First-principles data

| Compound | Symmetry | Method | Remark | ΔE relative to the C2 configuration [meV per atom] |
|---|---|---|---|---|
| Cd2Zn2S2SeTe | Fmm2 | DFT-HSE06 | doubtful: it includes the strain energy of another functional's geometry | 8.880 |